Calculated properties

Q: What does r²SCAN give for K2RuW3O12 [R-3m, #166]?
A: The absolute value of the nuclear quadrupole coupling constant of ruthenium is 210 MHz, the highest NQR transition frequency for Ru is 63.0 MHz, the electric field gradient Vzz at W is -29.8 ×10²¹ V/m² and the EFG asymmetry parameter η at the W site is 0.20.

Task: estimate the r²SCAN result for SrBi3CuS6 [Pmc21].
Answer: one-dimensional rms displacement of Sr atoms at 0 K 0.045 angstrom, one-dimensional rms displacement of Bi atoms at 0 K 0.039 angstrom, one-dimensional rms displacement of Cu atoms at 0 K 0.056 angstrom and one-dimensional rms displacement of S atoms at 0 K 0.054 angstrom

Q: What does r²SCAN give for a LaNiAu2(010) slab [Cmcm, #63] (thickness t = 14.6 Å)?
A: The average nearest-neighbor distance is 2.700 angstrom, the height difference between the highest and lowest nuclei in the film is 13.21 angstrom and the shortest nearest-neighbor distance is 2.584 angstrom.

Task: estimate the r²SCAN result for a neutral Se vacancy in BaCu2Se2 [Pnma].
Answer: change in net spin moment caused by a single vacancy 0.00 μ_B

Q: What does r2SCAN with HSE06 band edges give for Li replacing Mg (Li_Mg) in MgZn2Se3 [Cc, #9] (remark: further charges may be stable)?
A: The number of unpaired electrons in the 0 charge state is 1 and the number of unpaired electrons in the -1 charge state is 0.00.

Task: estimate the PET-OMAD-S (machine-learned potential) result for ordered Ta0.5Nb0.5Co2Al3 [I4/mmm, #139] (-1% (100) biaxial strain) (remark: without LO-TO splitting).
Answer: maximum zone-center phonon frequency (no LO-TO splitting) 399 cm⁻¹

Q: What does r2SCAN+rVV10 give for Rb2SnBr2Cl2 [I4/mmm, #139]?
A: The E_f is -1.65 eV atom⁻¹.

Q: What does r2SCAN shifted to the HSE06 gap give for Li3PS4 [Pmn21]?
A: The refractive index na at 589 nm is 2.08, the real part of the refractive index for E ∥ b at 589 nm is 2.09 and the refractive index along the c axis at 589 nm is 2.09.

Task: estimate the r²SCAN result for the 193Ir nuclear gamma resonance (NGR) spectrum of IrV2Te6 [C2/m, #12].
Answer: δ(Ir) relative to metallic Ir -0.84 mm/s

Task: estimate the r2SCAN with spin–orbit coupling result for MnPd2Ag [P4/mmm].
Answer: local orbital moment on Pd for spin quantisation along the c axis 0.009 μ_B, local orbital moment on Ag for spin quantisation along the c axis 0.004 μ_B, mL(Pd) with spins along the a direction 0.007 μ_B and mL(Ag) with spins along the a direction 0.004 μ_B

Task: estimate the r²SCAN result for CaGa2SiO6 [C2/c].
Answer: per-atom electron population of the occupied Ga(4s) states 0.5, normalized first moment of the occupied Ga 4s projected density of states about the VBM -5.80 eV, per-atom electron population of the occupied Ga(4p) states 0.8, normalized first moment of the occupied Ga 4p projected density of states about the VBM -3.47 eV, per-atom electron population of the occupied Si(3p) states 0.9 and normalized first moment of the occupied Si 3p projected density of states about the VBM -4.36 eV

Task: estimate the r2SCAN with spin–orbit coupling result for Ba2YAlSe5 [P-1, #2].
Answer: spin splitting of the valence band 0.00 meV, spin-splitting coefficient αVB 0.00 eV Å, conduction-band spin splitting 0.00 meV and spin-splitting coefficient αCB 0.00 eV Å

Q: What does r²SCAN give for NdMnAsO [P4/nmm, #129]?
A: The E_f is -2.11 eV atom⁻¹.

Q: What does HSE give for CrMnP2 [Pmc21, #26]?
A: The calculated energy gap is 0.00 eV.

Task: estimate the r2SCAN+rVV10 with HSE06 band edges result for Se replacing As (Se_As) in Ba3Al3As5 [R-3c, #167] (18e position (0.63, 0, 0.25), grown under conditions most conducive to this defect).
Answer: E_form (EF at midgap) 0.71 eV

Q: What does r²SCAN give for Ta2Cr3Cu [P63/mmc, #194]?
A: The V/N is 13.6 A^3/atom.

Task: estimate the r²SCAN result for RuAl2 [I4/mmm, #139].
Answer: ε″ (interband, 3 eV) 24 and ε″ (interband, 5 eV) 14

Task: estimate the r2SCAN with spin–orbit coupling result for holes in MgZnSe2 [Cm].
Answer: maximum power factor per unit relaxation time (PF/τ) at 300 K 8.4 ×10¹⁰ W/(m K² s), maximum power factor per unit relaxation time (PF/τ) at 600 K 24 ×10¹⁰ W/(m K² s) and maximum power factor per unit relaxation time (PF/τ) at 900 K 44 ×10¹⁰ W/(m K² s)

Task: estimate the HSE result for a NaBa4Sb3O12(310) slab [Im-3m, #229] (terminated by O (out of 3 O), with O beneath, from the bulk band edges).
Answer: VBM depth below vacuum 6.36 eV

Q: What does r²SCAN give for τ-Co23B6?
A: The DOS at the Fermi level is 0.78 per eV per atom.

Q: What does DFT-LDA give for Lu2TeSeH2 [P-6m2]?
A: The calculated energy gap is 1.20 eV.

Q: What does r²SCAN give for Pd14AlSn [P4/mmm, #123]?
A: The resistivity × MFP, worst axis is 10.5 ×10⁻¹⁶ Ω m².

Q: What does r²SCAN give for Sc5Co4Pd [P4/mmm, #123]?
A: The μ0M is 0.093 T and the spin polarization of the density of states at the Fermi level is 30 %.

Q: What does PBEsol+DMFT give for V3GeS8 [Immm, #71]?
A: The calculated energy gap is 0.00 eV.

Task: estimate the HSE result for ordered Mg0.4Cd0.6S0.6Se0.4 [R3m, #160] (remark: without LO-TO splitting).
Answer: maximum zone-center phonon frequency (no LO-TO splitting) 363 cm⁻¹

Q: What does r²SCAN give for LaNi5P3 [Cmcm]?
A: The DOS at the Fermi level is 0.64 per eV per atom.

Q: What does r²SCAN give for GaS [Pnnm]?
A: The net magnetic moment μ is 0.00 μB/atom.

Task: estimate the r2SCAN+rVV10 result for BaLaCuTe3 [Cmcm, #63].
Answer: absolute value of the nuclear quadrupole coupling constant of lanthanum 6.40 MHz, highest NQR transition frequency for La 1.25 MHz, electric field gradient Vzz at Cu -1.02 ×10²¹ V/m², EFG asymmetry parameter η at the Cu site 0.21, absolute value of the nuclear quadrupole coupling constant of copper 5.44 MHz and highest NQR transition frequency for Cu 2.74 MHz

Q: What does r²SCAN give for Ba2Pt6SnAs [C2/m, #12]?
A: The resistivity × MFP, worst axis is 46.7 ×10⁻¹⁶ Ω m².

Q: What does RPA give for VCo3 [P63/mmc, #194] (with r2SCAN cell and atomic positions) (remark: from ferromagnetic hcp Co)?
A: The E_f is -0.11 eV atom⁻¹.

Q: What does r²SCAN give for Y2ZrRu [Imm2]?
A: The V/N is 24.2 A^3/atom.

Q: What does r2SCAN+rVV10 give for CaYBiSe4 [P2/m, #10]?
A: The elastic stiffness C46 is 8.4 GPa.